DFT results

At the DFT (PBE) level, zinc-blende BeS (F4̄3m) shows a conventional cell volume (8 atoms) of 115.8 Å³.
According to DFT (PBEsol), CuInO₂ (R3m) has a unit-cell volume (hexagonal axes) of 161.4 Å³ and a number of atoms in the cell of 12.
According to r2SCAN meta-GGA, La₃Th₂Ti₂N₈ (I4/mmm) has a volume of the unit cell (Z = 2) of 465.9 Å³.
At the r2SCAN+rVV10 level, Nb₃SbS₆ (R3m) shows a unit cell volume (hexagonal axes) of 4970 Å³ and a number of atoms in the cell of 240.
At the MS-B86bl level, Ir₂Si (Fm3̄m) shows a unit cell volume (Z = 4) of 175.5 Å³ and a volume per atom of 14.62 Å³.
According to r2SCAN+rVV10, Ba₅In₄Te₄S₇ (Imm2) has a cell volume V (40 atoms) of 1264 Å³.
At the r2SCAN+rVV10 level, Al₂SbP (P4̄m2) shows a unit cell volume of 97.76 Å³, a number of formula units Z of 1 and a volume per atom of 24.44 Å³.
At the r2SCAN meta-GGA level, Pb3MgS2Se2 (R3m) shows a cell volume V (hexagonal axes) of 618.5 Å³ and a number of formula units Z of 3.
At the HSE06 hybrid DFT level, CuAl2AsSe2 (I-4m2) shows a unit cell volume (Z = 2) of 267.1 Å³ and a volume per atom of 22.26 Å³.
At the optB86b-vdW level, SrMgZn₂Si₂ (P3̄m1) shows a conventional cell volume (Z = 1) of 119.7 Å³ and a volume per atom of 19.95 Å³.
At the MACE-MPA-0 (machine-learned potential) level, CuHgInTe₃ (Cm) shows a conventional cell volume of 398.0 Å³, a number of atoms in the cell of 12 and a volume per atom of 33.16 Å³.
At the r2SCAN+U level, V4O9 (Pnma) shows a unit cell volume (52 atoms) of 604.2 Å³.